Computed values

crystal	symmetry	method	unit cell volume [Å³]	number of formula units Z	volume per atom [Å³]
LiNaCs4B2P4	Cm	SevenNet-l3i5 (machine-learned potential)	771.3	2	32.14